Tb2Fe2Si2C (space group C2/m) / r²SCAN / energy above the convex hull: 0.0 meV/atom / DOS at E_F: 0.33 per eV per atom / unrenormalised electronic heat capacity coefficient: 5.46 mJ/(mol K²) / theoretical density: 7.49 g/cm³ / total magnetic moment μ_tot excluding 4f electrons: 0.00 μB per formula unit
La4SnSb2 (space group I-42d) / r²SCAN+rVV10 / energy above the convex hull: 1 meV/atom / E_coh per atom: 4.92 eV per atom / DOS at E_F: 1.09 per eV per atom / unrenormalised electronic heat capacity coefficient: 17.92 mJ/(mol K²) / theoretical density: 6.65 g/cm³ / formation enthalpy with spin-orbit coupling: -1.209 eV per atom
Ni2CuB (space group C2/m) / r²SCAN / energy above the convex hull: 43 meV/atom / E_coh per atom: 5.02 eV per atom / DOS at E_F: 0.40 per eV per atom / unrenormalised electronic heat capacity coefficient: 3.72 mJ/(mol K²) / theoretical density: 8.38 g/cm³
ZrV6P4 (space group P-6m2) / r²SCAN / energy above the convex hull: 48 meV/atom / E_coh per atom: 5.25 eV per atom / DOS at E_F: 0.52 per eV per atom / unrenormalised electronic heat capacity coefficient: 13.4 mJ/(mol K²) / theoretical density: 5.77 g/cm³
ordered MgGa4.5Al0.5 (space group P4/mmm) / r²SCAN / energy above the convex hull: 95 meV/atom / E_coh per atom: 2.70 eV per atom / DOS at E_F: 0.34 per eV per atom / unrenormalised electronic heat capacity coefficient: 4.86 mJ/(mol K²) / theoretical density: 5.52 g/cm³
CaNb4O8 (space group Cm) / r²SCAN / energy above the convex hull: 0.0 meV/atom / E_coh per atom: 6.76 eV per atom / DOS at E_F: 0.23 per eV per atom / unrenormalised electronic heat capacity coefficient: 6.9 mJ/(mol K²) / theoretical density: 5.60 g/cm³
Mg6Pd5Sb (space group Immm) / r²SCAN / energy above the convex hull: 66 meV/atom / E_coh per atom: 3.39 eV per atom / DOS at E_F: 0.29 per eV per atom / unrenormalised electronic heat capacity coefficient: 8.0 mJ/(mol K²) / theoretical density: 6.58 g/cm³ / formation enthalpy with spin-orbit coupling: -0.614 eV per atom
Li4CoH6 (space group P4/mnc) / r²SCAN / energy above the convex hull: 36 meV/atom / E_coh per atom: 2.65 eV per atom / DOS at E_F: 0.07 per eV per atom / unrenormalised electronic heat capacity coefficient: 1.8 mJ/(mol K²) / theoretical density: 1.69 g/cm³
Pd3Au3Ga2 (space group P-62m) / r²SCAN / energy above the convex hull: 37 meV/atom / E_coh per atom: 3.90 eV per atom / DOS at E_F: 0.47 per eV per atom / unrenormalised electronic heat capacity coefficient: 8.80 mJ/(mol K²) / theoretical density: 13.77 g/cm³ / formation enthalpy with spin-orbit coupling: -0.368 eV per atom
Ti4Co3Ni (space group R-3m) / r²SCAN / energy above the convex hull: 25 meV/atom / E_coh per atom: 5.08 eV per atom / DOS at E_F: 0.61 per eV per atom / unrenormalised electronic heat capacity coefficient: 11.52 mJ/(mol K²) / theoretical density: 6.62 g/cm³
K3Cu2NiBr9 (space group P-3m1) / r²SCAN+U+rVV10 / energy above the convex hull: 56 meV/atom / DOS at E_F: 0.25 per eV per atom / unrenormalised electronic heat capacity coefficient: 9.0 mJ/(mol K²) / theoretical density: 4.30 g/cm³
TiTaF (space group Cm) / r²SCAN+rVV10 / energy above the convex hull: 69 meV/atom / E_coh per atom: 6.33 eV per atom / DOS at E_F: 0.75 per eV per atom / unrenormalised electronic heat capacity coefficient: 5.28 mJ/(mol K²) / theoretical density: 9.36 g/cm³ / formation enthalpy with spin-orbit coupling: -1.614 eV per atom
VNi14In (space group P4/mmm) / r²SCAN / energy above the convex hull: 59 meV/atom / E_coh per atom: 4.54 eV per atom / DOS at E_F: 1.04 per eV per atom / unrenormalised electronic heat capacity coefficient: 39.2 mJ/(mol K²) / theoretical density: 9.18 g/cm³
Na2Tl3RuO6 (space group C2/m) / r²SCAN / energy above the convex hull: 85 meV/atom / E_coh per atom: 3.73 eV per atom / DOS at E_F: 0.16 per eV per atom / unrenormalised electronic heat capacity coefficient: 4.6 mJ/(mol K²) / theoretical density: 8.22 g/cm³ / formation enthalpy with spin-orbit coupling: -1.054 eV per atom
Pd7AuP2 (space group I4/mmm) / r²SCAN / energy above the convex hull: 42 meV/atom / E_coh per atom: 4.28 eV per atom / DOS at E_F: 0.52 per eV per atom / unrenormalised electronic heat capacity coefficient: 12.2 mJ/(mol K²) / theoretical density: 10.88 g/cm³ / formation enthalpy with spin-orbit coupling: -0.388 eV per atom
Mg3Rh2Pd (space group Cmmm) / r²SCAN / energy above the convex hull: 0.0 meV/atom / E_coh per atom: 3.93 eV per atom / DOS at E_F: 0.38 per eV per atom / unrenormalised electronic heat capacity coefficient: 5.34 mJ/(mol K²) / theoretical density: 7.11 g/cm³
ScPt3Ge2 (space group C2/m) / r²SCAN / energy above the convex hull: 84 meV/atom / E_coh per atom: 5.57 eV per atom / DOS at E_F: 0.37 per eV per atom / unrenormalised electronic heat capacity coefficient: 5.22 mJ/(mol K²) / theoretical density: 12.62 g/cm³ / formation enthalpy with spin-orbit coupling: -0.740 eV per atom
Sr2AuBi2 (space group C2/m) / r²SCAN+rVV10 / energy above the convex hull: 71 meV/atom / E_coh per atom: 3.39 eV per atom / DOS at E_F: 0.13 per eV per atom / unrenormalised electronic heat capacity coefficient: 1.55 mJ/(mol K²) / theoretical density: 8.32 g/cm³ / formation enthalpy with spin-orbit coupling: -0.828 eV per atom
La2Pd3ZnAs4 (space group P-4m2) / r²SCAN / energy above the convex hull: 84 meV/atom / E_coh per atom: 4.24 eV per atom / DOS at E_F: 0.41 per eV per atom / unrenormalised electronic heat capacity coefficient: 9.6 mJ/(mol K²) / theoretical density: 8.04 g/cm³
PdAu2Ga8 (space group C2/m) / r²SCAN / energy above the convex hull: 93 meV/atom / E_coh per atom: 3.22 eV per atom / DOS at E_F: 0.31 per eV per atom / unrenormalised electronic heat capacity coefficient: 8.1 mJ/(mol K²) / theoretical density: 9.01 g/cm³ / formation enthalpy with spin-orbit coupling: -0.165 eV per atom
PuFeH4 (space group Cmcm) / r²SCAN / energy above the convex hull: 60 meV/atom / E_coh per atom: 3.21 eV per atom / DOS at E_F: 0.09 per eV per atom / unrenormalised electronic heat capacity coefficient: 1.26 mJ/(mol K²) / theoretical density: 9.48 g/cm³ / formation enthalpy with spin-orbit coupling: -0.325 eV per atom
Nb12Pd3In (space group Pmmm) / r²SCAN / energy above the convex hull: 50 meV/atom / E_coh per atom: 5.87 eV per atom / DOS at E_F: 1.24 per eV per atom / unrenormalised electronic heat capacity coefficient: 46.9 mJ/(mol K²) / theoretical density: 9.11 g/cm³
Y3Mg3PdGe2 (space group P-62m) / r²SCAN / energy above the convex hull: 0.0 meV/atom / E_coh per atom: 4.07 eV per atom / DOS at E_F: 0.28 per eV per atom / unrenormalised electronic heat capacity coefficient: 5.94 mJ/(mol K²) / theoretical density: 5.02 g/cm³
Mg2Ag3Sn2 (space group Immm) / r²SCAN / energy above the convex hull: 85 meV/atom / E_coh per atom: 2.70 eV per atom / DOS at E_F: 0.31 per eV per atom / unrenormalised electronic heat capacity coefficient: 5.04 mJ/(mol K²) / theoretical density: 6.81 g/cm³ / formation enthalpy with spin-orbit coupling: -0.051 eV per atom
Zr6Zn5Sn (space group Immm) / r²SCAN / energy above the convex hull: 76 meV/atom / E_coh per atom: 4.06 eV per atom / DOS at E_F: 0.71 per eV per atom / unrenormalised electronic heat capacity coefficient: 20.0 mJ/(mol K²) / theoretical density: 7.25 g/cm³ / formation enthalpy with spin-orbit coupling: -0.331 eV per atom
Cu2BeGeSe4 (space group I-42m) / r²SCAN / energy above the convex hull: 36 meV/atom / E_coh per atom: 3.63 eV per atom / DOS at E_F: 0.017 per eV per atom / unrenormalised electronic heat capacity coefficient: 0.32 mJ/(mol K²) / theoretical density: 5.36 g/cm³
Sc6Cu5Si (space group Cmmm) / r²SCAN / energy above the convex hull: 30 meV/atom / E_coh per atom: 4.38 eV per atom / DOS at E_F: 0.58 per eV per atom / unrenormalised electronic heat capacity coefficient: 16.4 mJ/(mol K²) / theoretical density: 4.99 g/cm³
VNi9Ge2 (space group P4/mmm) / r²SCAN / energy above the convex hull: 3 meV/atom / E_coh per atom: 4.76 eV per atom / DOS at E_F: 0.41 per eV per atom / unrenormalised electronic heat capacity coefficient: 11.6 mJ/(mol K²) / theoretical density: 9.14 g/cm³
CeNi12B6 (space group Cmc21) / r²SCAN / energy above the convex hull: 0.0 meV/atom / E_coh per atom: 5.50 eV per atom / DOS at E_F: 0.54 per eV per atom / unrenormalised electronic heat capacity coefficient: 24.3 mJ/(mol K²) / theoretical density: 7.90 g/cm³
Fe4CoGa (space group P4/mmm) / r²SCAN / energy above the convex hull: 80 meV/atom / E_coh per atom: 4.45 eV per atom / DOS at E_F: 0.54 per eV per atom / unrenormalised electronic heat capacity coefficient: 7.62 mJ/(mol K²) / theoretical density: 8.17 g/cm³
W2RhPt5 (space group Amm2) / r²SCAN / energy above the convex hull: 65 meV/atom / E_coh per atom: 6.46 eV per atom / DOS at E_F: 0.34 per eV per atom / unrenormalised electronic heat capacity coefficient: 6.48 mJ/(mol K²) / theoretical density: 19.91 g/cm³ / formation enthalpy with spin-orbit coupling: -0.223 eV per atom
ordered Ba2.5Sr2.5Bi3 (space group Amm2) / r²SCAN+rVV10 / energy above the convex hull: 9 meV/atom / E_coh per atom: 3.38 eV per atom / DOS at E_F: 0.004 per eV per atom / unrenormalised electronic heat capacity coefficient: 0.072 mJ/(mol K²) / theoretical density: 6.05 g/cm³ / formation enthalpy with spin-orbit coupling: -1.099 eV per atom